DFT results

YPdSn intermetallic [P6̄2m]
functional: DFT (r2SCAN)
resistivity × MFP, worst axis: 25.3 ×10⁻¹⁶ Ω m²

In₄NP₃ [Amm2], As(N), 1 in every 4 substituted
functional: DFT (LDA)
calculated HOMO-LUMO gap: 0.000 eV

TiNi₅Pt₆ intermetallic [Cmmm]
functional: DFT (r2SCAN)
Ti 3d PDOS at E_F (states/eV/Ti atom): 0.33
Ni 3d PDOS at E_F (states/eV/Ni atom): 1.10
Pt 5d PDOS at E_F (states/eV/Pt atom): 0.46

La₂Pd₃CuSn₄ intermetallic [P4̄m2]
functional: DFT (r2SCAN)
D_calc: 8.39 g/cm³

Eu₂Cu₆P₅ (europium copper phosphide) [I4/mmm]
functional: DFT (r2SCAN)
bare intraband plasma frequency ħω_p: 2.84 eV
lowest bare plasma energy over all polarisations: 2.19 eV
lowest bulk plasmon energy: 16.99 eV
solar absorptance at zero transmittance: 55 %
visible light transmittance of a 10 nm film: 33 %
spectral width of the indefinite-permittivity range: 0.00 eV

Sr₅AgGa₂ intermetallic [I4/mcm]
functional: DFT (r2SCAN)
mean net atomic charge of Sr from Bader analysis: 1.16 e
mean net atomic charge of Ag from Bader analysis: -2.11 e
mean net atomic charge of Ga from Bader analysis: -1.78 e

CdZnSe₂ (cadmium zinc selenide) [Cm], Hᵢ
functional: r2SCAN+rVV10 with HSE06 band edges
ε(+/-) − E_v: 1.40 eV
E_c − ε(+/-): 0.45 eV

SnS₂/PbI₂ vdW heterojunction
functional: HSE06 with r2SCAN's spin-orbit shift
calculated band gap of PbI₂: 2.54 eV
calculated band gap of SnS₂: 2.46 eV

orpiment (As₂S₃) [P2₁/c]
functional: r2SCAN+rVV10
11 component of the elastic stiffness tensor in Voigt notation: 25.8 GPa
12 component of the elastic stiffness tensor in Voigt notation: 3.3 GPa
13 component of the elastic stiffness tensor in Voigt notation: 23.0 GPa
22 component of the elastic stiffness tensor in Voigt notation: 28.6 GPa
23 component of the elastic stiffness tensor in Voigt notation: 12.0 GPa
33 component of the elastic stiffness tensor in Voigt notation: 107 GPa

Rb₂In₂As₃ (rubidium indium arsenide) [C2/m]
functional: r2SCAN+rVV10
N(E_F): 0.091 per eV per atom

ZnScInTe₃ (zinc scandium indium telluride) [Pnma]
functional: r2SCAN+rVV10
electric field gradient V_zz at Zn: 1.51 ×10²¹ V/m²
asymmetry parameter of the electric field gradient at Zn: 0.99
abs(C_Q) for Zn: 4.45 MHz
max. NQR freq. (Zn): 1.18 MHz
electric field gradient V_zz at Sc: 1.65 ×10²¹ V/m²
asymmetry parameter of the electric field gradient at Sc: 0.51

CaIr₃ intermetallic [P3m1]
functional: DFT (r2SCAN)
formation energy per atom: -0.36 eV/atom

δ′-Ti₂N(101), film thickness 3.7 Å
functional: DFT-PBEsol
E_vac − E_F: 2.93 eV

NaZn₂AlSe₄ (sodium zinc aluminum selenide) [I4̄2m]
functional: r2SCAN+rVV10
convex hull distance ΔE_hull: 55 meV/atom
cohesive energy of the solid: 3.35 eV/atom
D_calc: 4.26 g/cm³

YbHfIr₂ intermetallic [P4/mmm]
functional: DFT (r2SCAN)
electronic density of states N(E_F) with SO coupling: 1.39 per eV per atom

glassy (In₂O₃)₀.₇₈₇(SnO₂)₀.₁₄₈(Al₂O₃)₀.₀₆₅
functional: r2SCAN+rVV10
remark: a learned potential made the glass
amorphous limit of thermal conductivity (Cahill–Pohl) at 300 K: 0.91 W/(m·K)
Cahill-Pohl lower limit to the thermal conductivity at high T: 1.0 W/(m·K)
longitudinal acoustic velocity: 5.10 km s⁻¹
transverse acoustic velocity: 2.54 km s⁻¹

ZnCN₂ [I4̄2d], Hᵢ
functional: r2SCAN with HSE06 band edges
no-phonon line energy for electron trapping by the defect in charge state 0: 2.72 eV
Franck–Condon relaxation energy on electron trapping by the 0 charge state: 2.48 eV

In₄P₃As [P3m1]
functional: PET-OMat-S (machine-learned potential)
formation energy per atom: -0.22 eV/atom

HfPt2In [P4/mmm]
functional: PET-MAD-S 1.6 (machine-learned potential)
remark: doubtful: it relaxed to a cell whose proportions differ from the given one's by over 8%
frequency of the lowest Γ-point optical mode (negative values denote imaginary frequencies): 64.14 cm-1

Rb₃TaO₈ (rubidium tantalum oxide) [I4̄2m]
functional: PET-OMAD-S (machine-learned potential)
frequency of the lowest Γ-point optical mode (negative values denote imaginary frequencies): 32.89 cm-1

Ba₄CuRe₂O₁₂ (barium copper rhenium oxide) [C2/m]
functional: DFT (r2SCAN)
mean atomic volume: 13.8 Å³ per atom

Ba₄ZnIr₂O₁₀ (barium zinc iridium oxide) [Cmc2₁]
functional: DFT (r2SCAN)
mean Bader atomic volume of barium: 23.1 Å3
mean Bader atomic volume of zinc: 9.1 Å3
mean Bader atomic volume of iridium: 11.1 Å3
mean Bader atomic volume of oxygen: 13.4 Å3

K5LiGe2O7 [P21/c]
functional: DFT (r2SCAN)
convex hull distance ΔE_hull: 0.0 meV/atom
cohesive energy of the solid: 4.17 eV/atom
D_calc: 3.11 g/cm³

Sr₃ZnNb₂O₉ (strontium zinc niobium oxide) [P3̄m1]
functional: DFT (r2SCAN)
first-neighbor distance r(Nb–O): 1.91 Å
first-neighbor distance r(Zn–O): 2.06 Å
first-neighbor distance r(Sr–O): 2.82 Å

La₂Hf₂O₇ (lanthanum hafnium oxide) [Cmc2₁]
functional: DFT (r2SCAN)
energy separation between the two highest valence bands: 0.00 eV

InCrO₄ (indium chromium oxide) [Cmcm]
functional: r2SCAN+U
⟨μ_spin(Cr)⟩ including induced moments: 1 μ_B

ScTa₂Ir₉ intermetallic [P4/mmm]
functional: DFT (r2SCAN)
reflectivity at 450 nm: 59 %
reflectivity at 550 nm: 53 %
reflectivity at 633 nm: 50 %
reflectivity at 650 nm: 49 %

P63/mmc Hf(0001) on P4/mmm FePt(101)
functional: r2SCAN+rVV10
work of interfacial separation: 4.77 J/m^2
shortest interatomic distance across the interface: 2.65 Å
Φ(Hf) − Φ(FePt): -0.10 eV

Pb₂GeSe₂Te [P3m1]
functional: hybrid DFT (HSE06)
mean atomic volume: 29.0 Å³ per atom

SbNS2F6 [C2/m]
functional: HSE06+D3(BJ)
calculated direct band gap: 3.521 eV

Al₂O₃ (aluminum oxide) [Pbcn], temperature: 600 K
functional: DFT (r2SCAN)
lattice contribution to the thermal conductivity: 9.8 W/(m·K)
κ_lat without phonon-isotope scattering: 9.9 W/(m·K)
κ_L at 100 nm grain size: 8.3 W/(m·K)
lattice thermal diffusivity α_L: 2.2 mm²/s
constant-volume heat capacity: 4.40 MJ/(m³ K)
anharmonic phonon linewidth as a percentage of phonon frequency (weighted by heat capacity): 2.1

CuIrO2 [P-6m2]
functional: DFT (r2SCAN)
net magnetic moment μ: 0.00 μB per atom